First-principles data

- Na2HgTe (Fm-3m): r²SCAN+rVV10 calculated band-gap energy 1.10 eV
- a-Si0.76Ga0.24O1.88: r²SCAN+rVV10 (remark: a learned potential made the glass; this method failed its lab check; its conductivities tend to be low) κ at 300 K in the Allen-Feldman model 0.758 W/mK, thermal diffusivity (300 K) 0.424 mm²/s
- Ag2 In1 Mg1 (Fm-3m), neutral In monovacancy, In-rich chemical potentials: r2SCAN (remark: ends as Ag on In's site beside a vacancy of Ag) E_f 0.30 eV
- MgFe2CoC (P4/mmm): r2SCAN energy above the convex hull 221 meV per atom, cohesive energy Ec 4.55 eV per atom, D_calc 5.93 g/cc
- Na3Ca3GaP4 (P63mc): r2SCAN switching energy barrier ΔE (upper limit) 69.6 meV per atom, upper bound to the double-well depth of the polar distortion 69.6 meV per atom, excess energy of the non-polar reference phase over the polar crystal 69.6 meV per atom
- BaAgP(10-10) [P63/mmc] on Th3P4(100) [I-43d]: r²SCAN+rVV10 with HSE06 band edges valence band offset Ev(BaAgP) − Ev(Th3P4) 0.80 eV, conduction band offset Ec(BaAgP) − Ec(Th3P4) 0.99 eV
- CaInBr3 (Cmcm), holes: r²SCAN with spin–orbit coupling highest power factor normalised by the relaxation time at 300 K 5.0 ×10¹⁰ W/(m K² s), highest power factor normalised by the relaxation time at 600 K 12 ×10¹⁰ W/(m K² s), highest power factor normalised by the relaxation time at 900 K 17 ×10¹⁰ W/(m K² s)
- As1 P5 (Cm): HSE06 calculated band gap of the monolayer 1.58 eV
- La2 Pt1 Sn3 (Imm2): HISS mean atomic volume 27.8 A^3/atom
- IrPdBi6 (R-3): r²SCAN+rVV10 unscreened Drude plasma frequency ħω_p 4.34 eV, smallest eigenvalue of the unscreened plasma frequency tensor 3.85 eV, lowest plasmon frequency 15.49 eV, localized surface plasmon resonance quality factor −ε1/ε2 at 633 nm 0.71, total solar absorptance of an opaque surface 28 %, light transmittance τv of a 10 nm layer 18 %
- Au2 Pd8 Te1 (C2/m): r2SCAN reflectivity (450 nm) 58 %, reflectivity (550 nm) 63 %, reflectivity (633 nm) 64 %, reflectivity (650 nm) 65 %
- CdI2-type VI2 (P-3m1), +1.5% uniaxial strain along [1-100]: HSE06+D3 calculated band-gap energy 3.54 eV
- kusachiite (Bi2CuO4), at 300 kelvin: r2SCAN phonon thermal conductivity 5.0 W/mK, isotope-pure lattice thermal conductivity (LTC) 5.0 W/mK, lattice thermal conductivity of a polycrystal with 100 nm grains 3.1 W/mK, lattice thermal diffusivity αL 2.2 mm²/s, isochoric heat capacity per unit volume 2.28 MJ/(m³ K), anharmonic phonon linewidth as a percentage of phonon frequency (weighted by heat capacity) 2.5
- Cu5Te2Se2 (C2/m): r2SCAN ε2^inter(3 eV) 6.1, ε2^inter(5 eV) 6.6
- O4 Sn1 Zr1 (Cmmm): r2SCAN bulk modulus B0 209 GPa
- Sn2GeSeTe2 (P3m1), -1% biaxial strain in the (0001) plane: HSE12s calculated min. direct gap 0.573 eV